Calculated properties

HSE06 run on Li8SnSiO8 (space group Amm2) finished: calculated smallest direct gap = 5.302 eV
r²SCAN run on V₆IrGa (space group Pm3̄) finished: interband ε2 (3 eV) = 18, interband ε2 (5 eV) = 12
r²SCAN run on BaPd2In (space group P63/mmc) finished: shear modulus = 20.0 GPa, Young's modulus = 53.3 GPa, Poisson ratio = 0.33, density = 7.41 g/cm³, hydrostatic bulk modulus = 49.4 GPa, universal anisotropy index = 1.0
r²SCAN run on Pt₈Al (space group I4/mmm) finished: mean Bader charge (Pt) = -0.28 e, mean Bader charge (Al) = 2.26 e
r²SCAN run on MgAg₂Ga (space group P4/mmm) finished: field gradient Vzz (Mg) = -0.35 ×10²¹ V/m², field gradient's asymmetry (Mg) = 0.00, quadrupole coupling size (Mg) = 1.70 MHz, highest NQR line (Mg) = 0.509 MHz, field gradient Vzz (Ag) = 2.46 ×10²¹ V/m², field gradient's asymmetry (Ag) = 0.62
r²SCAN run on LiNbO3-type ZnTiO3 (space group R3c) finished: largest Pockels coefficient = 24.3 pm/V, largest n3r = 279 pm/V, largest n3r over the permittivity along the field = 9.92 pm/V
r2SCAN with HSE06 band edges run on TaIr₃ on Ge(111) (remark: this method failed its lab check) finished: electron barrier = 0.64 eV, hole barrier = 0.01 eV
r²SCAN run on TiPtGa (space group P6₃/mmc) finished: vibrational free energy (50 K) = 29 meV/atom, vibrational free energy (100 K) = 25 meV/atom, vibrational free energy (200 K) = 4 meV/atom, vibrational free energy (298 K) = -27 meV/atom, vibrational free energy (600 K) = -166 meV/atom, vibrational free energy (1000 K) = -410 meV/atom
r²SCAN run on CsFe₄As₂ (space group R3̄m) finished: bulk modulus = 60 GPa
r²SCAN run on ordered Mg₀.₂₅Cd₀.₅Zn₀.₂₅Se (space group I4̄) finished: powder d = 15.4 pm/V, largest d with pump and harmonic polarised alike = 21.0 pm/V, Miller ratio = 0.142 pm/V
r2SCAN with HSE06 band edges run on Ag2W2O7 (space group P-1), S on O's site, site 2i at 0.17 0.51 0.7, in equilibrium with the phases into which the crystal would decompose finished: formation energy with Fermi level at valence band top (charge +2) = 5.50 eV, formation energy with Fermi level at valence band top (charge +1) = 5.87 eV, formation energy with Fermi level at valence band top (charge 0) = 6.32 eV
r²SCAN run on Cu₂Zn₇ (space group P3̄1m) finished: colour CIELAB (L*) = 92, colour CIELAB (a*) = 0.00, colour CIELAB (b*) = 0.00, colour CIELAB (C*) = 0.00
r2SCAN + spin-orbit coupling run on BiAlF₆ (space group R3̄), positive charge carriers (holes) (remark: The holes are so heavy that they may hop rather than move in bands, which the calculation assumes) finished: Seebeck coefficient at 300 K (doping 1e+18 per cm³) = 761 μV/K, Seebeck coefficient at 300 K (doping 1e+19 per cm³) = 563 μV/K, Seebeck coefficient at 300 K (doping 1e+20 per cm³) = 365 μV/K, Seebeck coefficient at 300 K (doping 1e+21 per cm³) = 172 μV/K
r²SCAN run on YAlGeO₅ (space group Pbam) finished: electron density of states mass = 0.51 m_e, effective density of conduction states at 300 K = 9e+18 per cm³, distance to the next conduction band = 0.46 eV, hole mass = 6.1 m_e, hole density of states mass = 12 m_e, effective density of valence states at 300 K = 1e+21 per cm³
r2SCAN+rVV10 run on Ba₃GeS₅ (space group I4/mcm) finished: rms displacement along one axis at 298 K (Ba) = 0.110 Å, rms displacement along one axis at 298 K (Ge) = 0.090 Å, rms displacement along one axis at 298 K (S) = 0.124 Å
r²SCAN run on K₃NiO₂ (space group P4₂/mnm) finished: nearest neighbours (Ni–O) = 1.75 Å, nearest neighbours (K–O) = 2.52 Å
GFN1-xTB (tight binding) run on laitakarite (Bi₄Se₂S) finished: lowest optical phonon at the zone centre (negative if imaginary) = 27.85 cm⁻¹
PBEsol run on Sn3Bi2Se3Te3 (space group C2/m) finished: volume = 30 Å³ per atom
r2SCAN+rVV10 and r2SCAN run on KAs₄O₆Cl (space group P6/mmm) finished: electron Frohlich coupling = 4.76, electron polaron binding = 172 meV, electron polaron mass = 3.8 m_e, mean longitudinal polar phonon = 34 meV
GW (G0W0 from HSE06) run on ordered Mg₁.₅Zn₀.₅GeO₄ (space group R3̄m) finished: calculated widest gap near the Fermi level = 5.619 eV, calculated gap between filled and empty levels = 5.619 eV
r²SCAN run on Co₅Al₂GeB₂ (space group P4/mbm) finished: resistivity times mean free path along worst axis = 36.5 ×10⁻¹⁶ Ω m², spin polarisation of current = 21 %
r²SCAN run on La₂CuTi₃O₁₀ (space group I4̄m2) finished: shear modulus = 76.2 GPa, Young's modulus = 195 GPa, Poisson ratio = 0.28, density = 5.59 g/cm³, hydrostatic bulk modulus = 134 GPa, universal anisotropy index = 1.1
r²SCAN run on MgScGaS4 (space group Pnma) finished: calculated least direct gap = 2.22 eV
r²SCAN run on Ta6Cr5Fe (space group Immm) finished: sizes of spin moments (with spin-orbit coupling, Ta) = 0.16 μB, sizes of spin moments (with spin-orbit coupling, Fe) = 0.49 μB, net spin moment (with spin-orbit coupling) = 3.13 μB per formula unit